First-principles data

orthorhombic CrPd (space group Pnma)
functional: r2SCAN meta-GGA
mean Bader charge (Cr): 0.78 e
mean Bader charge (Pd): -0.78 e